C13H11ClCuN3 [Cmc2_1]
functional: r2SCAN+rVV10
gap slope with pressure: -190 meV/GPa
calculated gap slope with log volume: 2.69 eV
calculated least direct gap slope with log volume: 2.58 eV
hydrostatic bulk modulus: 14.1 GPa

CoV2Se4 [C2/m]
functional: r2SCAN meta-GGA
gap slope with pressure: -10.5 meV/GPa
calculated gap slope with log volume: 0.74 eV
calculated least direct gap slope with log volume: 0.74 eV
log moment slope with log volume: 0.61
hydrostatic bulk modulus: 70.0 GPa

YBiI6 [C2]
functional: r2SCAN+rVV10
gap slope with pressure: -134 meV/GPa
calculated gap slope with log volume: 1.54 eV
calculated least direct gap slope with log volume: 0.96 eV
hydrostatic bulk modulus: 11.5 GPa

MgSb4Te7 [P-3m1]
functional: r2SCAN+rVV10
gap slope with pressure: -115 meV/GPa
calculated gap slope with log volume: 3.49 eV
calculated least direct gap slope with log volume: 3.49 eV
hydrostatic bulk modulus: 30.3 GPa

C18H24N4O8S2 [P-1]
functional: r2SCAN+rVV10
gap slope with pressure: -67.6 meV/GPa
calculated gap slope with log volume: 0.98 eV
calculated least direct gap slope with log volume: 0.54 eV
hydrostatic bulk modulus: 14.4 GPa

FeCr2O8(NO2) [C2/m]
functional: r2SCAN+U+rVV10
gap slope with pressure: 74.3 meV/GPa
calculated gap slope with log volume: -1.84 eV
log moment slope with log volume: 0.01
hydrostatic bulk modulus: 24.8 GPa

PdSiTe3 [C2/m]
functional: r2SCAN+rVV10
gap slope with pressure: -182 meV/GPa
calculated gap slope with log volume: 3.59 eV
calculated least direct gap slope with log volume: 3.42 eV
hydrostatic bulk modulus: 19.7 GPa

MnIn(BF4)F2 [C2]
functional: r2SCAN+U
gap slope with pressure: -494 meV/GPa
calculated gap slope with log volume: 2.94 eV
calculated least direct gap slope with log volume: -3.94 eV
log moment slope with log volume: 0.00
hydrostatic bulk modulus: 6.0 GPa

Na2PtF6 [P321]
functional: r2SCAN meta-GGA
gap slope with pressure: 5.6 meV/GPa
calculated gap slope with log volume: -0.19 eV
calculated least direct gap slope with log volume: -0.23 eV
hydrostatic bulk modulus: 33.4 GPa

C3H9AlCl2OSi [P2_1/c]
functional: r2SCAN+rVV10
gap slope with pressure: 68.2 meV/GPa
calculated gap slope with log volume: -0.50 eV
calculated least direct gap slope with log volume: -0.50 eV
hydrostatic bulk modulus: 7.3 GPa

sumanene (C21H12)
functional: r2SCAN+rVV10
gap slope with pressure: -91.7 meV/GPa
calculated gap slope with log volume: 1.17 eV
calculated least direct gap slope with log volume: 1.15 eV
hydrostatic bulk modulus: 12.7 GPa

Ba2CuO2F [R-3m]
functional: r2SCAN meta-GGA
gap slope with pressure: -28.2 meV/GPa
calculated gap slope with log volume: 1.29 eV
calculated least direct gap slope with log volume: 1.18 eV
hydrostatic bulk modulus: 45.8 GPa

ZnNiF4 [Cmmm]
functional: r2SCAN+U
gap slope with pressure: 10.3 meV/GPa
calculated gap slope with log volume: -1.23 eV
calculated least direct gap slope with log volume: -1.23 eV
log moment slope with log volume: 0.01
hydrostatic bulk modulus: 120 GPa

Ba2FeAs2O6 [C2/m]
functional: r2SCAN+U
gap slope with pressure: -85.9 meV/GPa
calculated gap slope with log volume: 2.87 eV
calculated least direct gap slope with log volume: 2.83 eV
log moment slope with log volume: -0.01
hydrostatic bulk modulus: 33.4 GPa

FeTeBr7 [P1]
functional: r2SCAN+U+rVV10
gap slope with pressure: -113 meV/GPa
calculated gap slope with log volume: 1.36 eV
calculated least direct gap slope with log volume: 1.13 eV
log moment slope with log volume: 0.04
hydrostatic bulk modulus: 12.1 GPa

CuMgO2 [P2_1/m]
functional: r2SCAN meta-GGA
gap slope with pressure: -10.2 meV/GPa
calculated gap slope with log volume: 0.89 eV
calculated least direct gap slope with log volume: 0.93 eV
log moment slope with log volume: 0.20
hydrostatic bulk modulus: 86.7 GPa

PbS [Cmcm]
functional: r2SCAN+rVV10
gap slope with pressure: -17.0 meV/GPa
calculated gap slope with log volume: 0.65 eV
calculated least direct gap slope with log volume: 1.74 eV
hydrostatic bulk modulus: 37.9 GPa
expt.: PbS (Fm-3m): pressure slope of the gap -91.5 meV/GPa (conduction minimum at L); PbS (galena, Fm-3m): bulk modulus 58.6 GPa (single crystal, 298 K, adiabatic)

rock-salt CsH [Fm-3m]
functional: r2SCAN+rVV10
gap slope with pressure: -118 meV/GPa
calculated gap slope with log volume: 1.24 eV
calculated least direct gap slope with log volume: 1.24 eV
hydrostatic bulk modulus: 10.5 GPa
expt.: bulk modulus 8 GPa (NaCl structure)

β-Gd2Mo3O12 [P-42_1m]
functional: r2SCAN meta-GGA
gap slope with pressure: 12.2 meV/GPa
calculated gap slope with log volume: -0.76 eV
calculated least direct gap slope with log volume: -0.67 eV
log moment slope with log volume: 0.01
hydrostatic bulk modulus: 62.4 GPa

C16H18O3 [P21]
functional: r2SCAN+rVV10
gap slope with pressure: -54.9 meV/GPa
calculated gap slope with log volume: 0.79 eV
calculated least direct gap slope with log volume: 0.76 eV
hydrostatic bulk modulus: 14.4 GPa

CsFeI3 [C2/c]
functional: r2SCAN+U+rVV10
gap slope with pressure: -57.9 meV/GPa
calculated gap slope with log volume: 0.92 eV
calculated least direct gap slope with log volume: 0.70 eV
log moment slope with log volume: 0.05
hydrostatic bulk modulus: 16.0 GPa

GeNb2Te4 [P2_1/c]
functional: r2SCAN+rVV10
gap slope with pressure: -5.5 meV/GPa
calculated gap slope with log volume: 0.16 eV
calculated least direct gap slope with log volume: 0.34 eV
hydrostatic bulk modulus: 29.6 GPa

BaSrZnS3 [Pnma]
functional: r2SCAN+rVV10
gap slope with pressure: -34.3 meV/GPa
calculated gap slope with log volume: 1.82 eV
calculated least direct gap slope with log volume: 1.82 eV
hydrostatic bulk modulus: 53.0 GPa

C2H6MgO6 [Pbca]
functional: r2SCAN+rVV10
gap slope with pressure: -29.7 meV/GPa
calculated gap slope with log volume: 1.10 eV
calculated least direct gap slope with log volume: 1.10 eV
hydrostatic bulk modulus: 37.0 GPa

KMgPO4 [P2_1/c]
functional: r2SCAN meta-GGA
gap slope with pressure: 87.7 meV/GPa
calculated gap slope with log volume: -4.37 eV
calculated least direct gap slope with log volume: -4.72 eV
hydrostatic bulk modulus: 49.8 GPa

InS [C2/m]
functional: r2SCAN+rVV10
gap slope with pressure: -332 meV/GPa
calculated gap slope with log volume: 7.32 eV
calculated least direct gap slope with log volume: 2.44 eV
hydrostatic bulk modulus: 22.0 GPa

ZnTiW(PO4)3 [R3c]
functional: r2SCAN+U
gap slope with pressure: -0.9 meV/GPa
calculated gap slope with log volume: 0.12 eV
calculated least direct gap slope with log volume: 0.12 eV
log moment slope with log volume: 0.10
hydrostatic bulk modulus: 135 GPa

SrGd2Co2O7 [P2_1]
functional: r2SCAN+U
gap slope with pressure: 2.4 meV/GPa
calculated gap slope with log volume: -0.37 eV
calculated least direct gap slope with log volume: -0.33 eV
log moment slope with log volume: 0.13
hydrostatic bulk modulus: 155 GPa

BaAl2GeS6 [P1]
functional: r2SCAN meta-GGA
gap slope with pressure: -30.0 meV/GPa
calculated gap slope with log volume: 1.06 eV
calculated least direct gap slope with log volume: 1.45 eV
hydrostatic bulk modulus: 35.4 GPa

Sr2CdAs2 [Cmc2_1]
functional: r2SCAN+rVV10
gap slope with pressure: 66.2 meV/GPa
calculated gap slope with log volume: -2.89 eV
calculated least direct gap slope with log volume: -2.89 eV
hydrostatic bulk modulus: 43.7 GPa

Sr3Sb2 [P-3m1]
functional: r2SCAN+rVV10
gap slope with pressure: -112 meV/GPa
calculated gap slope with log volume: 3.42 eV
calculated least direct gap slope with log volume: -0.46 eV
hydrostatic bulk modulus: 30.6 GPa

Nd2Cu2O5 [Pbam]
functional: r2SCAN meta-GGA
remark: 4f levels left out; 4f moments left out
gap slope with pressure: -4.6 meV/GPa
calculated gap slope with log volume: 0.65 eV
calculated least direct gap slope with log volume: 0.74 eV
log moment slope with log volume: 0.38
hydrostatic bulk modulus: 142 GPa